First-principles data

| Compound | Symmetry | Method | Remark | Electron effective mass [m_0] |
|---|---|---|---|---|
| Fr4HgSb2 | R-3m | r2SCAN+rVV10 | - | 0.24 |
| TlAg2RbSe2 | C2/m | PBEsol | doubtful: the gap is so narrow that the bands may be inverted | 0.09 |
| Cd2ZnMg2O5 | Imm2 | HSE06 | - | 0.28 |
| K2Ge3Br8 | C2/m | r2SCAN+rVV10 | - | 0.57 |